{"formula": "HfFeRhIn", "sg": "No. 216", "xc": "AM05", "calculated E_gap [eV]": 0.00}
{"formula": "Y2Ir2In", "sg": "No. 71", "case": "(100)-plane biaxial strain: +3%, cell clamped out of plane", "xc": "DFT-HSE06", "calculated E_gap [eV]": 0.00}
{"formula": "Ca2LaYSe4", "sg": "No. 10", "xc": "r2SCAN+rVV10", "calculated E_gap [eV]": 0.00}
{"formula": "Al2SSe2", "sg": "No. 8", "xc": "DFT-HSE06", "calculated E_gap [eV]": 3.29}